DFT results

compound & space group & functional & result \\
\hline
tetragonal Al$_3$Ru$_2$ & I4/mmm, tetragonal & DFT (r2SCAN) & elastic stiffness constant C$_{11}$ 353 GPa; elastic stiffness constant C$_{12}$ 128 GPa; elastic stiffness constant C$_{13}$ 121 GPa; elastic stiffness constant C$_{33}$ 312 GPa; elastic stiffness constant C$_{44}$ 127 GPa; elastic stiffness constant C$_{66}$ 138 GPa \\
cubic MnNi$_3$Se$_4$ & P$\bar{4}$3m, cubic & DFT (r2SCAN) & elastic stiffness constant C$_{11}$ 70.1 GPa; elastic stiffness constant C$_{12}$ 24.9 GPa; elastic stiffness constant C$_{44}$ 19.4 GPa \\
monoclinic Ag$_2$PdBa$_4$ & C2/m, monoclinic & DFT (r2SCAN) & elastic stiffness constant C$_{46}$ 1.5 GPa \\
orthorhombic W$_2$TiSi$_6$ & C222, orthorhombic & DFT (r2SCAN) & elastic stiffness constant C$_{11}$ 388 GPa; elastic stiffness constant C$_{12}$ 70.2 GPa; elastic stiffness constant C$_{13}$ 116 GPa; elastic stiffness constant C$_{22}$ 419 GPa; elastic stiffness constant C$_{23}$ 100 GPa; elastic stiffness constant C$_{33}$ 486 GPa \\
triclinic AgCrP$_2$O$_8$ & P$\bar{1}$, triclinic & r²SCAN+U & elastic stiffness constant C$_{24}$ 30.0 GPa; elastic stiffness constant C$_{25}$ -2.9 GPa; elastic stiffness constant C$_{26}$ -13.3 GPa; elastic stiffness constant C$_{34}$ 23.4 GPa; elastic stiffness constant C$_{35}$ -8.7 GPa; elastic stiffness constant C$_{36}$ -14.4 GPa \\
pyrite-type RhO$_2$ & - & DFT (r2SCAN) & elastic stiffness constant C$_{11}$ 467 GPa; elastic stiffness constant C$_{12}$ 195 GPa; elastic stiffness constant C$_{44}$ 159 GPa \\
triclinic Al$_3$Sr$_3$N$_5$ & P$\bar{1}$, triclinic & DFT (r2SCAN) & elastic stiffness constant C$_{44}$ 76.7 GPa; elastic stiffness constant C$_{55}$ 62.2 GPa; elastic stiffness constant C$_{66}$ 56.9 GPa; elastic stiffness constant C$_{14}$ -17.7 GPa; elastic stiffness constant C$_{15}$ 1.8 GPa; elastic stiffness constant C$_{16}$ -5.7 GPa \\
hexagonal SnNb$_4$C$_2$As & P$\bar{6}$m2, hexagonal & DFT (r2SCAN) & elastic stiffness constant C$_{11}$ 286 GPa; elastic stiffness constant C$_{12}$ 96.1 GPa; elastic stiffness constant C$_{13}$ 161 GPa; elastic stiffness constant C$_{33}$ 290 GPa; elastic stiffness constant C$_{44}$ 124 GPa \\
monoclinic C$_2$H$_6$CoO$_6$ & P2$_1$/c, monoclinic & r²SCAN+U+rVV10 & elastic stiffness constant C$_{11}$ 57.3 GPa; elastic stiffness constant C$_{12}$ 23.6 GPa; elastic stiffness constant C$_{13}$ 28.3 GPa; elastic stiffness constant C$_{22}$ 32.8 GPa; elastic stiffness constant C$_{23}$ 24.4 GPa; elastic stiffness constant C$_{33}$ 45.5 GPa \\
tetragonal GaAuNi$_2$ & P4/mmm, tetragonal & DFT (r2SCAN) & elastic stiffness constant C$_{11}$ 265 GPa; elastic stiffness constant C$_{12}$ 126 GPa; elastic stiffness constant C$_{13}$ 161 GPa; elastic stiffness constant C$_{33}$ 242 GPa; elastic stiffness constant C$_{44}$ 106 GPa; elastic stiffness constant C$_{66}$ 72.7 GPa \\
triclinic C$_3$H$_9$N$_3$O$_3$ & P$\bar{1}$, triclinic & r²SCAN+rVV10 & elastic stiffness constant C$_{44}$ 1.8 GPa; elastic stiffness constant C$_{55}$ 2.0 GPa; elastic stiffness constant C$_{66}$ 14.8 GPa; elastic stiffness constant C$_{14}$ -0.3 GPa; elastic stiffness constant C$_{15}$ -0.1 GPa; elastic stiffness constant C$_{16}$ -1.0 GPa \\
tetragonal ZnZr$_2$ & I4/mmm, tetragonal & DFT (r2SCAN) & elastic stiffness constant C$_{11}$ 152 GPa; elastic stiffness constant C$_{12}$ 70.5 GPa; elastic stiffness constant C$_{13}$ 90.7 GPa; elastic stiffness constant C$_{33}$ 125 GPa; elastic stiffness constant C$_{44}$ 79.9 GPa; elastic stiffness constant C$_{66}$ 35.2 GPa \\
Tb$_{3}$NiSi$_{2}$ & Pnma, orthorhombic & DFT (r2SCAN) & elastic stiffness constant C$_{44}$ 65.6 GPa; elastic stiffness constant C$_{55}$ 49.4 GPa; elastic stiffness constant C$_{66}$ 60.4 GPa \\
Cu13Ge2 & P-1 & DFT (r2SCAN) & elastic stiffness constant C$_{45}$ 23.6 GPa; elastic stiffness constant C$_{46}$ 0.0 GPa; elastic stiffness constant C$_{56}$ -0.4 GPa \\
SrCaMgAsP & Cmc21 & r²SCAN+rVV10 and r²SCAN & elastic stiffness constant C$_{11}$ 114 GPa; elastic stiffness constant C$_{12}$ 35.5 GPa; elastic stiffness constant C$_{13}$ 29.1 GPa; elastic stiffness constant C$_{22}$ 89.9 GPa; elastic stiffness constant C$_{23}$ 33.4 GPa; elastic stiffness constant C$_{33}$ 55.0 GPa \\
monoclinic Tm$_3$CeS$_6$ & P2$_1$/m, monoclinic & DFT (r2SCAN) & elastic stiffness constant C$_{46}$ 1.8 GPa \\
BiGeTe3 & C2/m & r²SCAN+rVV10 & elastic stiffness constant C$_{44}$ 13.7 GPa; elastic stiffness constant C$_{55}$ 10.1 GPa; elastic stiffness constant C$_{66}$ 31.9 GPa; elastic stiffness constant C$_{15}$ 3.7 GPa; elastic stiffness constant C$_{25}$ 1.6 GPa; elastic stiffness constant C$_{35}$ -4.2 GPa \\
orthorhombic Na$_2$GeO$_3$ & Cmc2$_1$, orthorhombic & DFT (r2SCAN) & elastic stiffness constant C$_{44}$ 46.7 GPa; elastic stiffness constant C$_{55}$ 35.5 GPa; elastic stiffness constant C$_{66}$ 17.6 GPa \\
tetragonal Pt$_9$TaMg$_2$ & P4/mmm, tetragonal & DFT (r2SCAN) & elastic stiffness constant C$_{11}$ 329 GPa; elastic stiffness constant C$_{12}$ 175 GPa; elastic stiffness constant C$_{13}$ 176 GPa; elastic stiffness constant C$_{33}$ 319 GPa; elastic stiffness constant C$_{44}$ 120 GPa; elastic stiffness constant C$_{66}$ 123 GPa \\
orthorhombic Rh$_2$NbYSb$_2$ & Pmn2$_1$, orthorhombic & DFT (r2SCAN) & elastic stiffness constant C$_{11}$ 218 GPa; elastic stiffness constant C$_{12}$ 87.9 GPa; elastic stiffness constant C$_{13}$ 91.4 GPa; elastic stiffness constant C$_{22}$ 201 GPa; elastic stiffness constant C$_{23}$ 86.2 GPa; elastic stiffness constant C$_{33}$ 217 GPa \\
triclinic BaFeS$_2$O$_8$ & P$\bar{1}$, triclinic & r²SCAN+U & elastic stiffness constant C$_{24}$ 2.2 GPa; elastic stiffness constant C$_{25}$ -0.9 GPa; elastic stiffness constant C$_{26}$ 0.7 GPa; elastic stiffness constant C$_{34}$ -0.9 GPa; elastic stiffness constant C$_{35}$ -0.3 GPa; elastic stiffness constant C$_{36}$ -0.2 GPa \\
monoclinic Sr$_3$P$_3$N$_7$ & P2/c, monoclinic & DFT (r2SCAN) & elastic stiffness constant C$_{44}$ 28.0 GPa; elastic stiffness constant C$_{55}$ 96.9 GPa; elastic stiffness constant C$_{66}$ 52.7 GPa; elastic stiffness constant C$_{15}$ -22.9 GPa; elastic stiffness constant C$_{25}$ 14.6 GPa; elastic stiffness constant C$_{35}$ -36.0 GPa \\
NaCaBe2(BO3)2F & Cc & DFT (r2SCAN) & elastic stiffness constant C$_{46}$ 2.9 GPa \\
Zr4GeTe4 & C2/m & r²SCAN+rVV10 & elastic stiffness constant C$_{44}$ 34.3 GPa; elastic stiffness constant C$_{55}$ 42.0 GPa; elastic stiffness constant C$_{66}$ 52.8 GPa; elastic stiffness constant C$_{15}$ -2.1 GPa; elastic stiffness constant C$_{25}$ -14.0 GPa; elastic stiffness constant C$_{35}$ 21.6 GPa \\
monoclinic NiP$_2$O$_6$ & C2/c, monoclinic & r²SCAN+U & elastic stiffness constant C$_{46}$ -4.9 GPa \\
AuIrS4 & P2/m & DFT (r2SCAN) & elastic stiffness constant C$_{44}$ 57.3 GPa; elastic stiffness constant C$_{55}$ 31.0 GPa; elastic stiffness constant C$_{66}$ 63.5 GPa; elastic stiffness constant C$_{15}$ 3.6 GPa; elastic stiffness constant C$_{25}$ -19.1 GPa; elastic stiffness constant C$_{35}$ -13.1 GPa \\
hexagonal AlNb$_4$C$_2$Sb & P$\bar{6}$m2, hexagonal & DFT (r2SCAN) & elastic stiffness constant C$_{11}$ 302 GPa; elastic stiffness constant C$_{12}$ 91.4 GPa; elastic stiffness constant C$_{13}$ 133 GPa; elastic stiffness constant C$_{33}$ 300 GPa; elastic stiffness constant C$_{44}$ 127 GPa \\
monoclinic Ir$_3$RhGe$_4$ & Pm, monoclinic & DFT (r2SCAN) & elastic stiffness constant C$_{11}$ 378 GPa; elastic stiffness constant C$_{12}$ 154 GPa; elastic stiffness constant C$_{13}$ 133 GPa; elastic stiffness constant C$_{22}$ 175 GPa; elastic stiffness constant C$_{23}$ 154 GPa; elastic stiffness constant C$_{33}$ 267 GPa \\
C10H10N8Ni & P-1 & r²SCAN+rVV10 & elastic stiffness constant C$_{24}$ -1.0 GPa; elastic stiffness constant C$_{25}$ 0.5 GPa; elastic stiffness constant C$_{26}$ -1.1 GPa; elastic stiffness constant C$_{34}$ -1.3 GPa; elastic stiffness constant C$_{35}$ 5.5 GPa; elastic stiffness constant C$_{36}$ -2.1 GPa \\
monoclinic C$_{12}$H$_8$Ag$_2$FeN$_8$ & C2/c, monoclinic & r²SCAN+rVV10 & elastic stiffness constant C$_{11}$ 57.0 GPa; elastic stiffness constant C$_{12}$ 13.0 GPa; elastic stiffness constant C$_{13}$ 38.6 GPa; elastic stiffness constant C$_{22}$ 40.3 GPa; elastic stiffness constant C$_{23}$ 20.6 GPa; elastic stiffness constant C$_{33}$ 43.7 GPa \\
orthorhombic Ga$_5$RuSc$_6$ & Cmmm, orthorhombic & DFT (r2SCAN) & elastic stiffness constant C$_{44}$ 78.6 GPa; elastic stiffness constant C$_{55}$ 79.0 GPa; elastic stiffness constant C$_{66}$ 24.9 GPa \\
monoclinic GaPt$_4$Si$_3$ & Pm, monoclinic & DFT (r2SCAN) & elastic stiffness constant C$_{46}$ 2.2 GPa \\